{"compound": "CaMgPN3", "space_group": "Cm", "system": "m/n superlattice, m = 1, n = 1", "method": "DFT-r2SCAN", "onset of strong absorption (10 per μm) [eV]": 4.582, "reflectance at 589 nm [%]": 13.12, "refractive index at 589 nm": 2.135, "extinction coefficient at 589 nm": 0.000, "refractive index at 193 nm": 2.505, "extinction coefficient at 193 nm": 0.871}
{"compound": "ordered Cs0.25Li0.75TaO3", "space_group": "Im-3", "method": "DFT-PBEsol", "onset of strong absorption (10 per μm) [eV]": 2.974, "reflectance at 589 nm [%]": 20.79, "refractive index at 589 nm": 2.676, "extinction coefficient at 589 nm": 0.000, "refractive index at 193 nm": 1.449, "extinction coefficient at 193 nm": 1.492}
{"compound": "K3Ag3SbAs", "space_group": "R3m", "method": "DFT-r2SCAN", "onset of strong absorption (10 per μm) [eV]": 1.939, "reflectance at 589 nm [%]": 35.31, "refractive index at 589 nm": 3.808, "extinction coefficient at 589 nm": 0.654, "refractive index at 193 nm": 1.038, "extinction coefficient at 193 nm": 1.115}
{"compound": "β-Zn2P2O7", "method": "DFT-HSE06", "onset of strong absorption (10 per μm) [eV]": 8.049, "reflectance at 589 nm [%]": 6.262, "refractive index at 589 nm": 1.667, "extinction coefficient at 589 nm": 0.000, "refractive index at 193 nm": 1.841, "extinction coefficient at 193 nm": 0.000}
{"compound": "Pb3Te2Br2", "space_group": "C2/m", "system": "(001) in-plane biaxial strain of +1.5%, no out-of-plane cell relaxation", "method": "DFT-PBEsol", "onset of strong absorption (10 per μm) [eV]": 1.669, "reflectance at 589 nm [%]": 47.79, "refractive index at 589 nm": 4.593, "extinction coefficient at 589 nm": 1.977, "refractive index at 193 nm": 1.190, "extinction coefficient at 193 nm": 1.227}
{"compound": "ordered Cd0.75Zn0.25S", "space_group": "R-3m", "method": "SCAN+rVV10", "onset of strong absorption (10 per μm) [eV]": 2.835, "reflectance at 589 nm [%]": 27.53, "refractive index at 589 nm": 3.207, "extinction coefficient at 589 nm": 0.041, "refractive index at 193 nm": 1.672, "extinction coefficient at 193 nm": 1.950}
{"compound": "LiClF6", "space_group": "R-3", "method": "DFT-r2SCAN", "onset of strong absorption (10 per μm) [eV]": 3.298, "reflectance at 589 nm [%]": 12.14, "refractive index at 589 nm": 2.070, "extinction coefficient at 589 nm": 0.000, "refractive index at 193 nm": 2.257, "extinction coefficient at 193 nm": 0.120}
{"compound": "ordered CdPbSe1.5Te0.5", "space_group": "P3m1", "method": "DFT-PBEsol", "onset of strong absorption (10 per μm) [eV]": 1.650, "reflectance at 589 nm [%]": 31.80, "refractive index at 589 nm": 3.223, "extinction coefficient at 589 nm": 1.033, "refractive index at 193 nm": 1.288, "extinction coefficient at 193 nm": 1.886}
{"compound": "Ba2Ca4TiO8", "space_group": "I4/mmm", "method": "DFT-r2SCAN", "onset of strong absorption (10 per μm) [eV]": 3.904, "reflectance at 589 nm [%]": 11.81, "refractive index at 589 nm": 2.047, "extinction coefficient at 589 nm": 0.000, "refractive index at 193 nm": 2.116, "extinction coefficient at 193 nm": 0.578}
{"compound": "ordered ScTa0.5Nb0.5O4", "space_group": "P2", "method": "mBJ", "onset of strong absorption (10 per μm) [eV]": 4.568, "reflectance at 589 nm [%]": 13.57, "refractive index at 589 nm": 2.166, "extinction coefficient at 589 nm": 0.000, "refractive index at 193 nm": 2.580, "extinction coefficient at 193 nm": 1.114}
{"compound": "alpha-SeO2", "method": "HSE06+D3(BJ)", "onset of strong absorption (10 per μm) [eV]": 5.443, "reflectance at 589 nm [%]": 11.33, "refractive index at 589 nm": 2.014, "extinction coefficient at 589 nm": 0.000, "refractive index at 193 nm": 2.773, "extinction coefficient at 193 nm": 1.177, "lab value": "refractive index 1.76 (at 589 nm)"}
{"compound": "Rh4Bi3PS4", "space_group": "R3", "method": "DFT-r2SCAN", "onset of strong absorption (10 per μm) [eV]": 1.103, "reflectance at 589 nm [%]": 50.40, "refractive index at 589 nm": 4.068, "extinction coefficient at 589 nm": 2.669, "refractive index at 193 nm": 1.346, "extinction coefficient at 193 nm": 1.720}